Calculated properties

RbCuPdF5 (Imma)
functional: r²SCAN
energy above hull: 16 meV/atom
cohesive energy: 3.65 eV/atom
density: 4.69 g/cm³